Formula  Symmetry  Method  Result
Ca7Ce8Re8CdH48  No. 216  r²SCAN+U  volume of the conventional unit cell 3171 Å³; number of atoms in the cell 288; volume per atom 11.01 Å³
LiHg2InTe4  No. 121  r²SCAN+rVV10  unit-cell volume 537.6 Å³; number of formula units Z 2
AgCuAs2S2  No. 31  DFT (PBE)  conventional cell volume (12 atoms) 262.8 Å³
U2TiC2  No. 64  r2SCAN meta-GGA  volume of the conventional unit cell (20 atoms) 273.2 Å³